zinc-blende AlAs (F-43m), Si on Al's site next to a vacancy of As by hybrid DFT (HSE06) (remark: Si_Al–v_As can rearrange into a lower defect) → transition level above valence band (+2/0) 0.91 eV, transition level below conduction band (+2/0) 1.18 eV, transition level above valence band (0/-1) 1.58 eV, transition level below conduction band (0/-1) 0.51 eV
Cu2CdSnS2Se2 (C2, #5), +1.5% (001) biaxial strain, out-of-plane dimension fixed by DFT-PBEsol → lowest optical phonon at the zone centre (negative if imaginary) 55.21 cm⁻¹
Cr2GeO5 (P-1, #2) by DFT (r2SCAN) → net magnetic moment 0.00 μB per atom
Ti4PtBi2 (I4/mcm) by DFT (r2SCAN) → magnetisation 0.32 T, spin polarisation at Fermi level 98 %
copper bismuth sulfide Cu3BiS4 (P-43m, #215) by SCAN → density of states within about 0.2 eV of the Fermi level 0.595 states/eV per atom
CuNi2In (Cmcm) by DFT (r2SCAN) → reflectance at 589 nm 57.17 %, refractive index at 589 nm 2.388, extinction coefficient at 589 nm 3.290, refractive index at 193 nm 1.403, extinction coefficient at 193 nm 1.967
lithium zinc tin selenide Li2ZnSnSe4 (Pc, #7), missing selenium atom (v_Se), Wyck. 2a, frac. coords. 0.87 0.35 0.75 by r²SCAN with HSE06 band edges (remark: further charges may be stable) → zero phonon line (electron capture at charge +1) 1.80 eV, relaxation energy (electron capture at charge +1) 0.74 eV, mean phonon energy (electron capture at charge +1) 21 meV, lower bound on the Huang Rhys factor (electron capture at charge +1) 34.8, classical barrier to nonradiative capture (electron capture at charge +1) 0.39 eV, emission peak if radiative (electron capture at charge +1) 1.07 eV
Ce2Ru2Zn (Immm), on the lattice of La2Ru2Zn by LDA (VWN) → density of states within about 0.2 eV of the Fermi level 1.902 states/eV per atom
Li2UI6 (P-31c) by r²SCAN+rVV10 → electron mass (in the ab plane) 19 m_e
intermetallic TiNb2Mo3 (Cmmm, #65) by DFT (LDA) → calculated band gap 0.00 eV
Bi6ScNb3O18 (P1) by hybrid DFT (HSE06) → calculated least direct gap 4.00 eV, calculated band gap with spin-orbit coupling 3.70 eV, calculated least direct gap with spin-orbit coupling 3.88 eV
Mg2Cd2TeSe3 (C2, #5), hydrogen interstitial (H_i), growth conditions giving the lowest defect formation energy by r²SCAN+rVV10 with HSE06 band edges → formation energy with Fermi level in mid gap 1.70 eV
Hg2Zn2OF6 (Fd-3m, #227) by DFT (r2SCAN) → field gradient's asymmetry (F) 0.83
2H-tantalum(IV) selenide (P63/mmc, #194) by r²SCAN+rVV10 → energy above hull 0.0 meV/atom, density 8.43 g/cm³, formation energy with spin-orbit coupling -0.941 eV/atom [expt.: density 8.66 g/cm³ (2H)]
fluorite-type strontium difluoride by PBE+D3 (remark: of the electrons alone, at long wavelengths) → refractive index 1.50, birefringence 0.000 [expt.: refractive index 1.438 (at 589 nm, 298 K)]
europium diiodide (EuI2) (Pnma, #62) by r²SCAN+rVV10 and PBEsol+U → electronic permittivity 4.31, ionic permittivity 2.81, refractive index 2.08, birefringence 0.052, reflectance below the gap 0.122, electronic polarisability 15.3 Å³ per formula unit
strontium borophosphate (SrBPO5) (P31, #144), antimony substituting for phosphorus (Sb_P), substituted fraction x = 1/9 by DFT (r2SCAN) → lattice constant a 6.892 Å, lattice constant c 6.864 Å, mean distance from the doped site to its 4 nearest neighbours 1.872 Å, change in volume per atom 1.797 %
potassium sodium iron oxide K3NaFe2O8 (P-3m1, #164) by r²SCAN+U → field gradient Vzz (Na) -0.36 ×10²¹ V/m², field gradient's asymmetry (Na) 0.01, quadrupole coupling size (Na) 0.913 MHz, highest NQR line (Na) 0.456 MHz, field gradient Vzz (Fe) 0.76 ×10²¹ V/m², field gradient's asymmetry (Fe) 0.03
Fe5BGe2 (I4/mcm, #140), biaxial ε∥ = +3%, (100) plane by DFT-PBEsol → lattice constant c 4.604 Å, density 8.013 g/cm³, mean distance to the nearest neighbour 2.227 Å, shortest distance from Fe to its first shell of neighbours 2.160 Å, longest distance from Fe to its first shell of neighbours 2.387 Å, strain normal to the (100) plane -2.187 %
lithium nickel palladium hydride Li2NiPdH6 (Fm-3m, #225) by DFT (r2SCAN) → states at the Fermi level 0.12 per eV per atom
YPt7Sn2P2 (I4/mmm) by DFT (r2SCAN) → volume 19.1 Å³ per atom
zinc(II) oxide (ZnO) (P63mc, #186) by DFT (r2SCAN) → calculated band gap 1.16 eV [expt.: ZnO (hexagonal): band gap 3.3 eV (298 K, direct, approximate)]
amorphous silicon zirconium boron oxide (Si0.74Zr0.16B0.1O1.95) by r²SCAN+rVV10 (remark: a learned potential made the glass) → harmonic heat capacity (100 K) 0.247 J/(g K), harmonic heat capacity (150 K) 0.379 J/(g K), harmonic heat capacity (200 K) 0.491 J/(g K), harmonic heat capacity (250 K) 0.584 J/(g K), harmonic heat capacity (300 K) 0.662 J/(g K), harmonic heat capacity (400 K) 0.780 J/(g K)
silver zinc vanadium oxide AgZnVO4 (I-4, #82), biaxial ε∥ = +1.6%, (100) plane by SevenNet-0 (machine-learned potential) → lowest optical phonon at the zone centre (negative if imaginary) 51.27 cm⁻¹
strontium dysprosium aluminum oxide SrDy2Al2O7 (I4/mmm, #139) by DFT (r2SCAN) (remark: 4f levels left out) → energy above hull 0.0 meV/atom, density 7.25 g/cm³
aluminum cesium sulfate (CsAl(SO4)2) (P-3m1, #164), conduction electrons by HSE06 with spin–orbit coupling → highest power factor over relaxation time (300 K) 3.0 ×10¹⁰ W/(m K² s), highest power factor over relaxation time (600 K) 8.3 ×10¹⁰ W/(m K² s), highest power factor over relaxation time (900 K) 15 ×10¹⁰ W/(m K² s)
Zr5Si0.75Ga2.25 (P63/mcm), random alloy by DFT (r2SCAN) → volume 20.1 Å³ per atom
intermetallic HfPd6Zn5 (Cmmm, #65) by DFT (r2SCAN) → absorption of a small sphere in water (400 to 700 nm) 15 μm²/μm³, absorption of a small sphere in water (700 to 1350 nm) 5.6 μm²/μm³
silicon dioxide (SiO2) (Cc, #9), (11-3) surface plane by DFT (r2SCAN) (remark: may be polar) → surface energy 1.81 J/m² [expt.: SiO2 (amorphous): mean surface energy 0.259 J/m² (296 K, surface in air, HF solution calorimetry)]
intermetallic Nb2VPt (P42/mmc, #131), alternating spin-up and spin-down (001) planes by DFT (r2SCAN) → net magnetic moment 0.00 μB per atom
BiAuTe2 (R-3m) by LAK (remark: doubtful) → mean electron effective mass 0.17 electron masses
Sn3TeSe5 (R3), +0.75% biaxial strain in the (0001) plane by r²SCAN+rVV10 → lowest optical phonon at the zone centre (negative if imaginary) 58.48 cm⁻¹